First-principles data

Compound & Symmetry & Case & Method & Remark & Result \\
\hline
WRuCu$_{2}$ & #63 & - & r2SCAN meta-GGA & - & lowest optical-branch frequency at the BZ center (negative for an imaginary mode) 27.86 cm⁻¹ \\
ScB$_{4}$N$_{5}$ & #119 & cell parameters taken from AlB$_{4}$N$_{5}$ & SevenNet-l3i5 (machine-learned potential) & - & lowest optical-branch frequency at the BZ center (negative for an imaginary mode) -91.34 cm⁻¹ \\
Pd$_{3}$CuNi$_{2}$In$_{6}$ & #148 & - & r2SCAN meta-GGA & - & lowest optical-branch frequency at the BZ center (negative for an imaginary mode) 49.15 cm⁻¹ \\
B$_{5}$N$_{2}$PAs$_{2}$ & #8 & - & DFT (PBEsol) & - & lowest optical-branch frequency at the BZ center (negative for an imaginary mode) 153.3 cm⁻¹ \\
Cd5SSeTe3 & R3m & -0.8% uniaxial strain along [0001] & PET-OMAD-S (machine-learned potential) & - & lowest optical-branch frequency at the BZ center (negative for an imaginary mode) 19.97 cm⁻¹ \\
AgPt$_{5}$ & #12 & - & PET-OMat-S (machine-learned potential) & - & lowest optical-branch frequency at the BZ center (negative for an imaginary mode) 70.87 cm⁻¹ \\
SnPb$_{2}$SSe$_{2}$ & #164 & - & PET-OMAD-S (machine-learned potential) & - & lowest optical-branch frequency at the BZ center (negative for an imaginary mode) 43.80 cm⁻¹ \\
AlCu & #191 & - & HSEsol & - & lowest optical-branch frequency at the BZ center (negative for an imaginary mode) 66.93 cm⁻¹ \\
Ag$_{2}$HPS$_{4}$ & #1 & - & r2SCAN meta-GGA & - & lowest optical-branch frequency at the BZ center (negative for an imaginary mode) 35.33 cm⁻¹; average high-frequency dielectric constant 5.710; mean long-wavelength refractive index 2.389 \\
Ba$_{2}$SrRuO$_{6}$ & #87 & - & r2SCAN meta-GGA & not the ground state & lowest optical-branch frequency at the BZ center (negative for an imaginary mode) 42.05 cm⁻¹ \\
Na$_{2}$InLaIBr$_{5}$ & #1 & - & PET-MAD-S 1.6 (machine-learned potential) & - & lowest optical-branch frequency at the BZ center (negative for an imaginary mode) 36.22 cm⁻¹ \\
HgHfF$_{6}$ & #148 & - & PET-MAD-S 1.6 (machine-learned potential) & doubtful: it relaxed to a cell whose proportions differ from the given one's by over 8% & lowest optical-branch frequency at the BZ center (negative for an imaginary mode) 70.80 cm⁻¹ \\
Sc3HfSn2N2 & P3m1 & - & DFT (PBEsol) & - & lowest optical-branch frequency at the BZ center (negative for an imaginary mode) 63.82 cm⁻¹; basal-plane ρ$_{e}$-ph at 300 K 12.40 uOhm cm; phonon contribution to the c-axis resistivity at 300 K 72.94 uOhm cm; electron-phonon coupling constant λ 0.253; electron mean free path λ (300 K) 10.48 nm \\
ordered In$_{0.5}$Ga$_{0.5}$P$_{0.5}$Sb$_{0.5}$ & #156 & - & WC & - & lowest optical-branch frequency at the BZ center (negative for an imaginary mode) 42.56 cm⁻¹ \\
ordered LaBr$_{2}$I$_{0.5}$Cl$_{0.5}$ & #38 & pressurized to 1 GPa & DFT (PBEsol) & - & lowest optical-branch frequency at the BZ center (negative for an imaginary mode) 53.72 cm⁻¹; average high-frequency dielectric constant 4.892; mean long-wavelength refractive index 2.212 \\
Nb$_{2}$RuCo & #123 & - & PET-OMat-S (machine-learned potential) & - & lowest optical-branch frequency at the BZ center (negative for an imaginary mode) 100.5 cm⁻¹ \\
MnFeCoNi & #119 & - & DFT (PBEsol) & - & lowest optical-branch frequency at the BZ center (negative for an imaginary mode) 223.2 cm⁻¹ \\
InPd & P63/mmc & on the lattice of InCu & HSE03 & - & lowest optical-branch frequency at the BZ center (negative for an imaginary mode) 83.47 cm⁻¹ \\
CaPdSn & P4/nmm & on the lattice of CaNiSn & HSE06 hybrid DFT & - & lowest optical-branch frequency at the BZ center (negative for an imaginary mode) 56.72 cm⁻¹ \\
Co$_{3}$Al$_{2}$Ge$_{2}$ & #71 & +1% equibiaxial strain in (100) & r2SCAN meta-GGA & - & lowest optical-branch frequency at the BZ center (negative for an imaginary mode) 105.5 cm⁻¹ \\
Bi4O7 & P-1 & -3% biaxial strain in the (100) plane & r2SCAN meta-GGA & - & lowest optical-branch frequency at the BZ center (negative for an imaginary mode) 53.79 cm⁻¹; average high-frequency dielectric constant 6.262; mean long-wavelength refractive index 2.502 \\
TaMo$_{4}$CN$_{4}$ & #156 & - & SevenNet-0 (machine-learned potential) & - & lowest optical-branch frequency at the BZ center (negative for an imaginary mode) 54.97 cm⁻¹ \\
beta-CoGa & - & +1% equibiaxial strain in (111) & MACE-MPA-0 (machine-learned potential) & - & lowest optical-branch frequency at the BZ center (negative for an imaginary mode) 192.5 cm⁻¹ \\
K$_{2}$LuGaO$_{4}$ & #10 & - & r2SCAN meta-GGA & - & lowest optical-branch frequency at the BZ center (negative for an imaginary mode) 89.49 cm⁻¹; average high-frequency dielectric constant 3.555; mean long-wavelength refractive index 1.885 \\
FePt3 & I4/mmm & - & SevenNet-l3i5 (machine-learned potential) & - & lowest optical-branch frequency at the BZ center (negative for an imaginary mode) 70.41 cm⁻¹ \\
AuBiS$_{2}$ & #166 & -0.75% equibiaxial strain in (0001) & N12 & - & lowest optical-branch frequency at the BZ center (negative for an imaginary mode) 39.82 cm⁻¹; average high-frequency dielectric constant 8.832; mean long-wavelength refractive index 2.972 \\
Hf4AlSnC2 & P-6m2 & - & PET-OMAD-S (machine-learned potential) & - & lowest optical-branch frequency at the BZ center (negative for an imaginary mode) 48.84 cm⁻¹ \\
ZrAl$_{2}$Si$_{2}$ & #164 & - & DFT (PBEsol) & - & lowest optical-branch frequency at the BZ center (negative for an imaginary mode) 164.4 cm⁻¹ \\
TaPdIn & Cmcm & - & MACE-MPA-0 (machine-learned potential) & - & lowest optical-branch frequency at the BZ center (negative for an imaginary mode) 74.08 cm⁻¹ \\
In$_{3}$Al$_{3}$Sb$_{2}$As$_{4}$ & #156 & pressurized to 1 GPa & HSE06 hybrid DFT & - & lowest optical-branch frequency at the BZ center (negative for an imaginary mode) 31.02 cm⁻¹ \\
Sc$_{2}$RuAgC & #123 & - & DFT (PBEsol) & - & lowest optical-branch frequency at the BZ center (negative for an imaginary mode) 87.18 cm⁻¹ \\
Ti$_{3}$Co & #71 & +3% [100]/[001] shear strain & r2SCAN meta-GGA & - & lowest optical-branch frequency at the BZ center (negative for an imaginary mode) 142.8 cm⁻¹ \\